crystal	symmetry	method	result
C20H10La2O18	P-1	r2SCAN+rVV10	elastic constant (C11) 72.9 GPa; elastic constant (C12) 44.7 GPa; elastic constant (C13) 34.8 GPa; elastic constant (C22) 127 GPa; elastic constant (C23) 34.7 GPa; elastic constant (C33) 42.2 GPa
La2RhAgBi4	P-4m2	r2SCAN+rVV10	band centre from the Fermi level (filled shells, Ag 4d) -5.43 eV; electrons per atom (filled shells, Bi 6s) 1.7; band centre from the Fermi level (filled shells, Bi 6s) -11.00 eV; electrons per atom (filled shells, Bi 6p) 3.3; band centre from the Fermi level (filled shells, Bi 6p) -2.61 eV